DFT results

| Formula | Space group | Functional | Result |
|---|---|---|---|
| Ca2Rh4IrB4 | Fmmm | r²SCAN | electric field gradient (EFG) Vzz at calcium nuclei 2.83 ×10²¹ V/m²; quadrupole asymmetry parameter for calcium 0.84; absolute value of eQV_zz/h at the calcium nucleus 2.79 MHz; maximum calcium nuclear quadrupole resonance (NQR) frequency 0.553 MHz; quadrupole asymmetry parameter for boron 0.98 |
| CaPd₁₀P₃ | Fm3̄m | r²SCAN | electric field gradient (EFG) Vzz at calcium nuclei 0.00 ×10²¹ V/m²; electric field gradient (EFG) Vzz at phosphorus nuclei 1.15 ×10²¹ V/m²; quadrupole asymmetry parameter for phosphorus 0.00 |
| Rh₅Zn₂GaB₂ | P4/mbm | r²SCAN | electric field gradient (EFG) Vzz at zinc nuclei -1.59 ×10²¹ V/m²; quadrupole asymmetry parameter for zinc 0.62; absolute value of eQV_zz/h at the zinc nucleus 4.68 MHz; maximum zinc nuclear quadrupole resonance (NQR) frequency 1.32 MHz; electric field gradient (EFG) Vzz at gallium nuclei 2.70 ×10²¹ V/m²; quadrupole asymmetry parameter for gallium 0.00 |
| PdSn2Cl6 | P21/c | r²SCAN+rVV10 | electric field gradient (EFG) Vzz at tin nuclei -8.88 ×10²¹ V/m²; quadrupole asymmetry parameter for tin 0.15 |
| Sr₂AgF₆ | Cmce | r²SCAN | electric field gradient (EFG) Vzz at silver nuclei -9.29 ×10²¹ V/m²; quadrupole asymmetry parameter for silver 0.18; electric field gradient (EFG) Vzz at strontium nuclei -1.12 ×10²¹ V/m²; quadrupole asymmetry parameter for strontium 0.86; absolute value of eQV_zz/h at the strontium nucleus 8.23 MHz; maximum strontium nuclear quadrupole resonance (NQR) frequency 1.28 MHz |
| sodium bromite | P2₁/c | r²SCAN | electric field gradient (EFG) Vzz at sodium nuclei -0.80 ×10²¹ V/m²; quadrupole asymmetry parameter for sodium 0.52; absolute value of eQV_zz/h at the sodium nucleus 2.01 MHz; maximum sodium nuclear quadrupole resonance (NQR) frequency 1.05 MHz; electric field gradient (EFG) Vzz at bromine nuclei -100 ×10²¹ V/m²; quadrupole asymmetry parameter for bromine 0.38 |
| Y6PTe3Se2 | C2/m | r²SCAN+rVV10 | electric field gradient (EFG) Vzz at phosphorus nuclei 0.11 ×10²¹ V/m²; quadrupole asymmetry parameter for phosphorus 0.92; electric field gradient (EFG) Vzz at selenium nuclei -1.27 ×10²¹ V/m²; quadrupole asymmetry parameter for selenium 0.18 |
| Sr3MgGe2O8 | P-3m1 | r²SCAN | electric field gradient (EFG) Vzz at magnesium nuclei -0.55 ×10²¹ V/m²; quadrupole asymmetry parameter for magnesium 0.00; absolute value of eQV_zz/h at the magnesium nucleus 2.63 MHz; maximum magnesium nuclear quadrupole resonance (NQR) frequency 0.788 MHz; electric field gradient (EFG) Vzz at germanium nuclei -7.34 ×10²¹ V/m²; quadrupole asymmetry parameter for germanium 0.00 |
| C12H12ClCuN5O6 | P-1 | r²SCAN+rVV10 | electric field gradient (EFG) Vzz at copper nuclei -13.2 ×10²¹ V/m²; quadrupole asymmetry parameter for copper 0.25; absolute value of eQV_zz/h at the copper nucleus 70.4 MHz; maximum copper nuclear quadrupole resonance (NQR) frequency 35.5 MHz; electric field gradient (EFG) Vzz at chlorine nuclei -0.46 ×10²¹ V/m²; quadrupole asymmetry parameter for chlorine 0.70 |
| Tl₂Bi₂US₆ | C2/m | r²SCAN+rVV10 | electric field gradient (EFG) Vzz at thallium nuclei -6.86 ×10²¹ V/m²; quadrupole asymmetry parameter for thallium 0.12; electric field gradient (EFG) Vzz at bismuth nuclei -3.85 ×10²¹ V/m²; quadrupole asymmetry parameter for bismuth 0.43; absolute value of eQV_zz/h at the bismuth nucleus 39.3 MHz; maximum bismuth nuclear quadrupole resonance (NQR) frequency 6.46 MHz |
| CdGaCrO₄ | Imma | r²SCAN+U | electric field gradient (EFG) Vzz at cadmium nuclei 0.70 ×10²¹ V/m²; quadrupole asymmetry parameter for cadmium 0.78; electric field gradient (EFG) Vzz at gallium nuclei -3.77 ×10²¹ V/m²; quadrupole asymmetry parameter for gallium 0.02; absolute value of eQV_zz/h at the gallium nucleus 15.6 MHz; maximum gallium nuclear quadrupole resonance (NQR) frequency 7.80 MHz |
| Ag₅Ni₂F₁₂ | C2/m | r²SCAN+U | electric field gradient (EFG) Vzz at nickel nuclei 0.91 ×10²¹ V/m²; quadrupole asymmetry parameter for nickel 0.57; absolute value of eQV_zz/h at the nickel nucleus 3.55 MHz; maximum nickel nuclear quadrupole resonance (NQR) frequency 1.87 MHz |